Computed values

formula, symmetry, experimental value, method, result
hexagonal manganese arsenide, -, density 6.3 g/cm³, PBE, volumetric mass density 6.76 g/cm^3; E_hull (compound itself excluded from the hull) 36 meV atom⁻¹; cohesive energy 3.65 eV atom⁻¹; density of states at the Fermi energy 0.69 per eV per atom
Sr₂AgSi₃, Fmmm, -, r²SCAN, volumetric mass density 4.25 g/cm^3; E_hull (compound itself excluded from the hull) -115 meV atom⁻¹; cohesive energy 3.94 eV atom⁻¹; density of states at the Fermi energy 0.12 per eV per atom
calcium hexafluorotitanate, Fm3̄m, -, r²SCAN, volumetric mass density 2.40 g/cm^3; cohesive energy 5.42 eV atom⁻¹
TeCl, C2/m, -, r2SCAN+rVV10, volumetric mass density 4.61 g/cm^3; E_hull (compound itself excluded from the hull) 28 meV atom⁻¹; cohesive energy 2.40 eV atom⁻¹
cubic RbSrCl₃, -, -, rev-vdW-DF2, volumetric mass density 2.62 g/cm^3
Hf₃TiNi₂Si₄, Cm, -, r²SCAN, volumetric mass density 8.98 g/cm^3; cohesive energy 6.05 eV atom⁻¹; density of states at the Fermi energy 0.56 per eV per atom
cobalt hydroxide fluoride, Pmn2₁, -, r2SCAN+U+rVV10, volumetric mass density 4.38 g/cm^3; E_hull (compound itself excluded from the hull) -34 meV atom⁻¹
YPb, Pnma, -, r²SCAN, volumetric mass density 8.48 g/cm^3; E_hull (compound itself excluded from the hull) 46 meV atom⁻¹; cohesive energy 4.12 eV atom⁻¹; density of states at the Fermi energy 0.50 per eV per atom
Hf₂Ir₂GeTe, P4̄m2, -, PBE, volumetric mass density 12.79 g/cm^3; E_hull (compound itself excluded from the hull) 50 meV atom⁻¹; cohesive energy 6.38 eV atom⁻¹; density of states at the Fermi energy 0.00 per eV per atom
CuAgBr₂, P4/mmm, -, r²SCAN, volumetric mass density 6.270 g/cm^3; mean NN distance 2.799 Å; average distance from Ag to its 6 nearest neighbors 2.799 Å; average distance from Cu to its 6 nearest neighbors 2.799 Å
YCu₂Si₂, I4/mmm, -, PBE, volumetric mass density 5.71 g/cm^3; E_hull (compound itself excluded from the hull) -114 meV atom⁻¹; cohesive energy 4.68 eV atom⁻¹; density of states at the Fermi energy 0.25 per eV per atom
AcPtSb, F-43m, -, r2SCAN+rVV10, volumetric mass density 10.53 g/cm^3; E_hull (compound itself excluded from the hull) 166 meV atom⁻¹; cohesive energy 5.40 eV atom⁻¹
CuBr-IV, P4/nmm, "CuBr (sphalerite, F-43m): density 5.06 g/cm³", r2SCAN+D4, volumetric mass density 5.51 g/cm^3; E_hull (compound itself excluded from the hull) 55 meV atom⁻¹
BaLaOs₂N₄, I4/mmm, -, r²SCAN, volumetric mass density 9.73 g/cm^3; cohesive energy 5.82 eV atom⁻¹; density of states at the Fermi energy 0.269 per eV per atom
K₃FeF₅, C2/c, -, r2SCAN+U, volumetric mass density 3.14 g/cm^3
Y3Au4Si4, Immm, -, r²SCAN, volumetric mass density 9.26 g/cm^3; E_hull (compound itself excluded from the hull) 41 meV atom⁻¹; cohesive energy 4.82 eV atom⁻¹; density of states at the Fermi energy 0.19 per eV per atom
beryllium diboride, R3̄m, BeB2 (phase not stated): density 2.42 g/cm³ (theoretical density), PBE, volumetric mass density 2.51 g/cm^3; E_hull (compound itself excluded from the hull) 64 meV atom⁻¹; cohesive energy 5.35 eV atom⁻¹; density of states at the Fermi energy 0.00 per eV per atom
cuprous oxide, Pn3̄m, "density 6 g/cm³ (293 to 298 K), cohesive energy 3.8 eV per atom (heat of atomization of crystalline solid)", PBE, volumetric mass density 5.98 g/cm^3; E_hull (compound itself excluded from the hull) -13 meV atom⁻¹; cohesive energy 3.78 eV atom⁻¹
cesium hexachloropalladate(IV), Fm3̄m, -, r2SCAN+rVV10, volumetric mass density 3.75 g/cm^3; E_hull (compound itself excluded from the hull) -76 meV atom⁻¹; cohesive energy 3.07 eV atom⁻¹
Ce₃B₁₂N₂, I4/mmm, -, r²SCAN, volumetric mass density 5.14 g/cm^3; E_hull (compound itself excluded from the hull) 84 meV atom⁻¹; cohesive energy 6.40 eV atom⁻¹; density of states at the Fermi energy 0.26 per eV per atom
CsTa(BO3)2, R-3m, -, r²SCAN, volumetric mass density 5.01 g/cm^3; E_hull (compound itself excluded from the hull) 19 meV atom⁻¹; cohesive energy 6.58 eV atom⁻¹
Sb₄SeS₅, P1, -, r2SCAN+rVV10, volumetric mass density 4.45 g/cm^3; cohesive energy 3.20 eV atom⁻¹
FeF2, P-3m1, "FeF2 (rutile, P42/mnm): density 4.28 g/cm³", r2SCAN+U+rVV10, volumetric mass density 4.37 g/cm^3; E_hull (compound itself excluded from the hull) 73 meV atom⁻¹
FePt₅P, P4/mmm, -, r²SCAN, volumetric mass density 16.86 g/cm^3; E_hull (compound itself excluded from the hull) -24 meV atom⁻¹; cohesive energy 5.61 eV atom⁻¹; density of states at the Fermi energy 0.27 per eV per atom